Simulation summary

Compound & Symmetry & Theory & Mean static permittivity & Mean polar phonon [meV] & Mean phonon [meV] \\
\hline
Ga3AlN4 & P-43m, No. 215 & DFT-r2SCAN & 9.2 & 96 & 56 \\